Simulation summary

CsH4F5 (I41/a, No. 88) by r2SCAN → unit cell volume 620.0 Å³, number of atoms in the cell 40
LaO (lanthanum oxide) (R-3m, No. 166) by PBE → unit cell volume (hexagonal axes) 299.4 Å³, number of atoms in the cell 12, volume per atom 24.95 Å³
SrCaV2O6 (strontium calcium vanadium oxide) (Fm-3m, No. 225) by r2SCAN → unit cell volume 440.8 Å³, number of formula units Z 4
Ga3SbS4 (I4/mmm, No. 139) by MACE-MPA-0 (machine-learned potential) → unit cell volume 337.2 Å³, number of formula units Z 2
Y11Mg9Ag4 intermetallic (Cmmm, No. 65) by r2SCAN → unit cell volume 1265 Å³, number of atoms in the cell 48, volume per atom 26.36 Å³
TiCoAl5 intermetallic (P4/mmm, No. 123) by mBEEF → unit cell volume (Z = 1) 104.2 Å³
K3TaO4 (C2/m) by r²SCAN+rVV10 → unit cell volume 1015 Å³, number of atoms in the cell 64
GaAlNP (Cc, No. 9) by HSE06 → unit cell volume (Z = 4) 238.8 Å³
PbSb2(PO4)2(P2O7)2 (R-3, No. 148) by r²SCAN+rVV10 → unit cell volume (hexagonal axes, Z = 3) 1214 Å³
Mn3Co13Be2Si2 (P4/mmm) by r2SCAN → unit cell volume 214.8 Å³, number of atoms in the cell 20, volume per atom 10.74 Å³
Mg2ZnO3 (magnesium zinc oxide) (Immm, No. 71) by PBEsol → unit cell volume 113.7 Å³, number of formula units Z 2
LaYO3 (Imma) by PBEsol → unit cell volume 302.6 Å³, number of atoms in the cell 20
Ga3Al2P3Sb2 (Imm2) by PBEsol → unit cell volume (20 atoms) 465.7 Å³
CuAgSb (copper silver antimonide) (P4/nmm, No. 129) by PBEsol → unit cell volume 107.4 Å³, number of atoms in the cell 6, volume per atom 17.89 Å³
In2PBr (R3m, No. 160) by PET-OMAD-S+D3(BJ) (machine-learned potential) → unit cell volume (hexagonal axes) 358.5 Å³, number of atoms in the cell 12
ordered Si0.5Ge0.5 (P63/mmc, No. 194) by GFN1-xTB (tight binding) → unit cell volume 74.36 Å³, number of atoms in the cell 4, volume per atom 18.59 Å³
NaLi2DyI6 (sodium lithium dysprosium iodide) (C2, No. 5) by r²SCAN+rVV10 → unit cell volume (Z = 2) 730.2 Å³, volume per atom 36.51 Å³
Ba2Ca2P2O (I4/mmm, No. 139) by r²SCAN+rVV10 → unit cell volume (Z = 2) 355.9 Å³
L12 FeNi3 (Pm-3m, No. 221) by BEEF-vdW → unit cell volume 45.48 Å³, number of formula units Z 1
ordered Al0.2Ga0.8Sb0.4As0.6 (Cm, No. 8) by r2SCAN → unit cell volume 502.2 Å³, number of atoms in the cell 20
RbCl2 (rubidium chloride) (I4/mmm, No. 139) by r²SCAN+D3(BJ)-ATM → unit cell volume 407.8 Å³, number of formula units Z 4
Ti2O3 (C2/m) by r2SCAN → unit cell volume (Z = 2) 105.1 Å³, volume per atom 10.51 Å³
NbWAgCu (Pmm2) by PBEsol → unit cell volume (4 atoms) 61.17 Å³
Sr3FeO5 (strontium iron oxide) (Immm, No. 71) by r²SCAN+U → unit cell volume 256.9 Å³, number of formula units Z 2
BaGaIO6 (P312) by HSE06 → unit cell volume (9 atoms) 133.8 Å³
TiVN (P4/nmm) by r2SCAN → unit cell volume (6 atoms) 66.18 Å³
KBC3F5 (P21/c, No. 14) by r2SCAN → unit cell volume 1008 Å³, number of formula units Z 8, volume per atom 12.60 Å³
NiAl2 intermetallic (P-3m1, No. 164) by PBE → unit cell volume (Z = 1) 41.62 Å³
Ba2TiSnO6 (barium titanium tin oxide) (P4/mmm, No. 123) by rigid-ion Morse (force field) → unit cell volume 134.2 Å³, number of formula units Z 1
Ni9Al6Si10 (nickel aluminum silicide) (Imm2, No. 44) by r2SCAN → unit cell volume (50 atoms) 654.5 Å³, volume per atom 13.09 Å³
FePtSb4 (iron platinum antimonide) (P2/m, No. 10) by r2SCAN → unit cell volume (Z = 1) 134.0 Å³, volume per atom 22.33 Å³
CdPt3O6 (cadmium platinum oxide) (Cmmm, No. 65) by HSE06 → unit cell volume 231.4 Å³, number of atoms in the cell 20, volume per atom 11.57 Å³